At the LDA level, CaPt2GaPb intermetallic (P4/nmm) (-1.6% biaxial strain in the (001) plane) shows a computed VBM–CBM gap of 0.00 eV.

According to EV93, the (010) surface of AuGaS2 (gold gallium sulfide) (Cc) (8.4 Å film) has a VBM depth below vacuum of 5.46 eV.

According to HSE06, Sr2Pb3O8 (strontium lead oxide) (C2/m) has a computed VBM–CBM gap of 2.45 eV.

According to r2SCAN, GaSi3C3N (Pm) has an α_e of 0.457, a conduction-band polaron binding energy of 50 meV, a polaron mass for electrons of 0.47 m_e, a Fröhlich coupling constant α for holes of 0.691, a polaron binding energy E_p (holes) of 76 meV and an effective mass of the hole polaron of 1.0 m_e.

According to r2SCAN, MnCoAl5 intermetallic (Cmcm) has a total magnetic moment per atom of 0.00 μB/atom.

According to r2SCAN, Zr4NbAu3 (P4/mmm) has a zz component of the Nb electric-field-gradient tensor in its principal axis system of 10.3 ×10²¹ V/m², an EFG asymmetry (Nb) of 0.00, an absolute value of the nuclear quadrupole coupling constant of niobium of 79.3 MHz and a highest Nb NQR frequency of 13.2 MHz.

At the PBEsol level, CsNO2 (Cm) shows a softest optical mode frequency at q = 0 (negative if unstable) of 48.14 cm-1, an orientationally averaged electronic relative permittivity ε_r,∞ of 2.251 and a n_∞ (orientational average) of 1.500.

According to r2SCAN+rVV10, RbPdSe (rubidium palladium selenide) (C2/m) has an atomic volume of 28.5 Å3/atom.